Computed values

formula; space group; system; method; result
Mg3Pt4Zn; Fmmm; -; DFT-PBEsol; average volume per atom 15 A^3/atom
CdIn2Se4; P-42m; at 600 K; r2SCAN+rVV10; "phonon thermal conductivity 1.9 W/mK; κ_lat without phonon-isotope scattering 1.9 W/mK; lattice thermal conductivity at a grain size of 100 nm 1.4 W/mK; lattice thermal diffusivity α_L 1.3 mm²/s; volumetric heat capacity at constant volume 1.43 MJ/(m³ K); heat-capacity-weighted anharmonic phonon linewidth as a percentage of frequency 2.7"